DFT (r2SCAN) gives CaAgSn2 in Cmcm a states at the Fermi level per eV per atom of its element (Ca 3d) of 0.35, a states at the Fermi level per eV per atom of its element (Ag 4d) of 0.064, a states at the Fermi level per eV per atom of its element (Sn 5s) of 0.062 and a states at the Fermi level per eV per atom of its element (Sn 5p) of 0.38.

DFT (r2SCAN) predicts that Al3Mn8Hf in P3m1, No. 156 has a states at the Fermi level per eV per atom of its element (Hf 5d) of 0.84, a states at the Fermi level per eV per atom of its element (Mn 3d) of 0.69 and a states at the Fermi level per eV per atom of its element (Al 3p) of 0.23.

DFT (r2SCAN) gives TiNbPt2 in P4/mmm a states at the Fermi level per eV per atom of its element (Ti 3d) of 0.79, a states at the Fermi level per eV per atom of its element (Nb 4d) of 0.87 and a states at the Fermi level per eV per atom of its element (Pt 5d) of 0.29.

DFT (r2SCAN) gives Sn4Gd5 in Pnma, No. 62 a states at the Fermi level per eV per atom of its element (Gd 5d) of 0.53, a states at the Fermi level per eV per atom of its element (Gd 4f) of 0.001, a states at the Fermi level per eV per atom of its element (Sn 5s) of 0.006 and a states at the Fermi level per eV per atom of its element (Sn 5p) of 0.084.